As2 Ba1 P1 (C2/m) by r²SCAN + spin-orbit coupling (remark: The undoped crystal's own electrons and holes change the coefficient by 10 μV/K or more up to 10¹⁸ per cm³ at 600 K and up to 10¹⁹ at 900 K, and the second set's often at heavier doping and lower temperature too. Those values, of which some even have their sign reversed, hang on the gap, and on giving electrons and holes the same relaxation time. r2SCAN usually makes a gap too narrow. HSE06 gives these bands a gap of 0.91 eV) → Seebeck coefficient along the most conductive principal axis at 300 K without doping -65 μV K⁻¹, Seebeck coefficient along the most conductive principal axis at 600 K without doping -102 μV K⁻¹, Seebeck coefficient along the most conductive principal axis at 900 K without doping -142 μV K⁻¹, intrinsic S at T = 300 K along the principal axis with the second-largest σ -783 μV K⁻¹, intrinsic S at T = 600 K along the principal axis with the second-largest σ -371 μV K⁻¹, intrinsic S at T = 900 K along the principal axis with the second-largest σ -264 μV K⁻¹
Sc<sub>4</sub>C<sub>3</sub>(100)/cubic LaAlO<sub>3</sub>(100) junction, coincidence cell 2 by r²SCAN+rVV10 → ideal work of separation (W<sub>sep</sub>) 2.33 J m-2, minimum interfacial distance 2.10 Å, interfacial dipole energy 2.19 eV
WTe<sub>2</sub>(001)/Bi<sub>2</sub>Se<sub>3</sub>(0001) junction by r²SCAN+rVV10 (remark: this method failed a lab check: work of separation) → ideal work of separation (W<sub>sep</sub>) 0.28 J m-2
O9 Ta2 Zn4 (P-3c1), (10-10) surface, terminated by Zn<sub>2</sub>O<sub>2</sub> over O, from the bulk band edges by r²SCAN → surface IP 6.54 eV
C2 Na2 Pd1 (P-3m1) by r²SCAN → rms atomic displacement of sodium per Cartesian direction at 0 K 0.075 Å, rms atomic displacement of palladium per Cartesian direction at 0 K 0.045 Å, rms atomic displacement of carbon per Cartesian direction at 0 K 0.066 Å
CsAgAlF6 (Pnma) by r²SCAN → hull distance 0.0 meV/atom, cohesion energy 4.27 eV atom⁻¹, density 4.61 g/cc
C<sub>6</sub>H<sub>15</sub>NO<sub>8</sub> (P2<sub>1</sub>), hole transport by r²SCAN + spin-orbit coupling (remark: The holes are so heavy that they may hop rather than move in bands, which the calculation assumes) → S (300 K, doping 1e+18 cm⁻³) 770 μV K⁻¹, S (300 K, doping 1e+19 cm⁻³) 571 μV K⁻¹, S (300 K, doping 1e+20 cm⁻³) 372 μV K⁻¹, S (300 K, doping 1e+21 cm⁻³) 167 μV K⁻¹
iodine trifluoride (IF<sub>3</sub>) (Cmc2<sub>1</sub>) by r²SCAN+D3(BJ) (remark: doubtful; without LO-TO splitting) → top zone-centre optical mode 610 cm^-1
Nb4SiTe4 (Pbam), at 300 K by r²SCAN+rVV10 → median speed of the phonons responsible for heat conduction along the hardest heat-flow direction 1.1 km s⁻¹, median phonon lifetime (heat-carrying modes, minimum-κ direction) 170 ps
Ba1 Ir1 La2 Sr1 (P4/mmm) by r²SCAN → volume-normalised absorption cross-section of a small spherical particle in water over 400–700 nm 26 μm²/μm³, volume-normalised absorption cross-section of a small spherical particle in water over 700–1350 nm 7.4 μm²/μm³
Fe1 Mn1 Na1 O4 (P-1) by r²SCAN+U → cell volume per atom 11.8 A^3/atom
Cd1 Mg2 O3 (P-3m1), substitutional N impurity at the O site (NO), Wyckoff position 2d (1/3, 2/3, 0.81), most favorable growth conditions for the defect by r²SCAN with HSE06 band edges → defect formation energy of the 0 charge state for E<sub>F</sub> at the valence band edge 3.70 eV, defect formation energy of the -1 charge state for E<sub>F</sub> at the valence band edge 5.67 eV